r2SCAN predicts that PdAs2 on α-Ga2O3(0001) has an interfacial energy σ of 1.90 J m-2.
r2SCAN gives CoSb on 3C-SiC(001) an interfacial energy σ of 1.87 J m-2.
r2SCAN gives a LaIr5/3C-SiC(100) Schottky contact an interfacial energy σ of 0.71 J m-2.
r2SCAN predicts that an Er5Si3/InAlAs2(110) Schottky contact has an interfacial energy σ of -0.61 J m-2.
r2SCAN predicts that Ru on SiGe(110) has an interfacial energy σ of 0.43 J m-2.
r2SCAN predicts that a Zr/β-Ga2O3(100) Schottky contact has an interfacial energy σ of -5.55 J m-2.
r2SCAN gives a Hf3Rh5/Ga2AsSb(110) Schottky contact an interfacial energy σ of 0.60 J m-2.
r2SCAN gives a NbSi2/CdSe(000-1) Schottky contact an interfacial energy σ of 1.52 J m-2.
r2SCAN predicts that a Ti2Pd/ZnO(0001) Schottky contact has an interfacial energy σ of -3.95 J m-2.
r2SCAN predicts that an α-FeSi2/InAlAs2(110) Schottky contact has an interfacial energy σ of 1.69 J m-2.
r2SCAN gives an Au3Cu/AlN(000-1) Schottky contact an interfacial energy σ of 1.70 J m-2.
r2SCAN gives a RhIn/Si(110) Schottky contact an interfacial energy σ of -0.17 J m-2.
r2SCAN gives YSi on SiGe(001) an interfacial energy σ of 0.82 J m-2.
r2SCAN predicts that Lu on GaSb(001) has an interfacial energy σ of -1.62 J m-2.
r2SCAN predicts that a TiGe2/ZnO(0001) Schottky contact has an interfacial energy σ of -0.21 J m-2.
r2SCAN gives a Mo3Si/Si(100) Schottky contact, with H segregation an interfacial energy σ of 1.39 J m-2.
r2SCAN gives a K/GaN(000-1) Schottky contact an interfacial energy σ of 2.21 J m-2.
r2SCAN gives a TiPdGe/Si(100) Schottky contact an interfacial energy σ of 0.47 J m-2.
r2SCAN predicts that a NiSb/diamond(111) Schottky contact has an interfacial energy σ of 3.86 J m-2.
r2SCAN gives Rh2P on Si(110) an interfacial energy σ of 0.07 J m-2.
r2SCAN predicts that a Nb3Pb/InGaP2(001) Schottky contact has an interfacial energy σ of -0.12 J m-2.
r2SCAN predicts that an ErAu/Ge(111) Schottky contact has an interfacial energy σ of 0.03 J m-2.
r2SCAN predicts that PdSi on Ga2AsP(110) has an interfacial energy σ of 0.786 J m-2.
r2SCAN gives Hf2Cu on SiGe(110) an interfacial energy σ of -0.07 J m-2.
r2SCAN predicts that a RhO2/F-terminated diamond(111) Schottky contact has an interfacial energy σ of -4.03 J m-2.
r2SCAN gives a Ta2Co/diamond(111) Schottky contact an interfacial energy σ of 2.19 J m-2.
r2SCAN predicts that an YPd3/AlGaN2(0001) Schottky contact has an interfacial energy σ of 1.44 J m-2.
r2SCAN gives NbRh on Si(111) an interfacial energy σ of -0.55 J m-2.
r2SCAN gives a NiSi/Ge(111) Schottky contact an interfacial energy σ of 0.978 J m-2.
r2SCAN gives LaPd3 on diamond(001) an interfacial energy σ of 4.15 J m-2.
r2SCAN predicts that a Zn/Si(100) Schottky contact has an interfacial energy σ of 0.85 J m-2.
r2SCAN gives a TiAl2/Si(100) Schottky contact an interfacial energy σ of 0.93 J m-2.